First-principles data

Formula; Symmetry; Functional; Result
IrRh5; P4/mmm, No. 123; PET-OMAD-S (machine-learned potential); "volume of the conventional unit cell (Z = 1) 81.52 Å³; volume per atom 13.59 Å³"
Ni3SiAs5; Pmn21, No. 31; r²SCAN; "volume of the conventional unit cell (18 atoms) 285.5 Å³; volume per atom 15.86 Å³"